Calculated properties

ZnCuPtTi [#216] was studied in r²SCAN, where its interband contribution to ε$_2$ at 3 eV equals 9.6 and its interband contribution to ε$_2$ at 5 eV equals 8.9.